Simulation summary

At the DFT (PBEsol) level, Fe2Ru3Co4Ni [Pm] shows a conventional cell volume of 113.9 Å³ and a number of formula units Z of 1.
According to DFT (r2SCAN), RbAg3Ge2 [Pmmn] has a conventional cell volume of 304.0 Å³ and a number of atoms in the cell of 12.
At the SevenNet-0 (machine-learned potential) level, Zr2Co6B [Fm-3m] shows a conventional cell volume (Z = 4) of 445.3 Å³.
According to r²SCAN+rVV10, KNa2AgCl4 [Cmcm] has a conventional cell volume of 785.3 Å³, a number of formula units Z of 4 and a volume per atom of 24.54 Å³.
At the PET-OMat-S (machine-learned potential) level, Co5NiCu [I4mm] shows a conventional cell volume of 153.9 Å³ and a number of formula units Z of 2.
According to DFT (r2SCAN), HgZrF6 [Fm-3m] has a conventional cell volume of 637.4 Å³, a number of atoms in the cell of 32 and a volume per atom of 19.92 Å³.
According to DFT (PBEsol), Pb4SnSe5 [R-3m] has a conventional cell volume (hexagonal axes, 30 atoms) of 876.1 Å³ and a volume per atom of 29.20 Å³.
According to SCAN, TaMoN2 [Imm2] has a conventional cell volume of 82.97 Å³ and a number of formula units Z of 2.
At the DFT (PBEsol) level, CoS2 [Pa-3] shows a conventional cell volume of 157.2 Å³, a number of formula units Z of 4 and a volume per atom of 13.10 Å³.
At the DFT (PBEsol) level, Li3VSe2Te2 [Cmm2] shows a conventional cell volume of 491.3 Å³ and a number of atoms in the cell of 16.
According to AM05, MgCu2-type ZrV2 has a conventional cell volume of 385.1 Å³, a number of formula units Z of 8 and a volume per atom of 16.05 Å³.
At the vdW-DF-cx level, SbPO4 [P21/c] shows a conventional cell volume of 322.1 Å³, a number of atoms in the cell of 24 and a volume per atom of 13.42 Å³.
At the DFT (PBEsol) level, In2Se [P21/m] shows a conventional cell volume of 155.4 Å³ and a number of formula units Z of 2.
At the SOGGA11 level, SrCa3Pt2Pd [R3m] shows a conventional cell volume (hexagonal axes) of 562.3 Å³ and a number of atoms in the cell of 21.
According to PET-OMat-S (machine-learned potential), InGa2BN4 [P3m1] has a conventional cell volume (8 atoms) of 90.65 Å³ and a volume per atom of 11.33 Å³.
According to hybrid DFT (HSE06), Sc2PtCu2 [I4/mmm] has a conventional cell volume (10 atoms) of 162.6 Å³.
According to DFT (r2SCAN), ordered YP0.8Sb0.2 [R-3m] has a conventional cell volume (hexagonal axes) of 724.5 Å³ and a number of atoms in the cell of 30.
According to PET-MAD-S 1.6+D3(BJ) (machine-learned potential), AgHgPS4 [I-4] has a conventional cell volume of 333.9 Å³ and a number of formula units Z of 2.
According to DFT (r2SCAN), VGeSi [P3212] has a conventional cell volume (Z = 3) of 121.0 Å³ and a volume per atom of 13.45 Å³.
According to MACE-MPA-0 (machine-learned potential), Na2CdSnTe4 [I-4] has a conventional cell volume (16 atoms) of 629.8 Å³.
According to r²SCAN+U+rVV10, MnI2 [Pnma] has a conventional cell volume (Z = 4) of 404.4 Å³.
According to DFT (r2SCAN), PdSeO4 [C2/c] (remark: doubtful: it relaxed to a cell whose proportions differ from the given one's by over 8%) has a conventional cell volume of 368.5 Å³ and a number of formula units Z of 4.
At the DFT (r2SCAN) level, YPd5Be2 [I4/mmm] shows a conventional cell volume of 227.0 Å³ and a number of formula units Z of 2.
According to DFT (r2SCAN), Sc3InN4 [C2/m] has a conventional cell volume of 188.4 Å³ and a number of formula units Z of 2.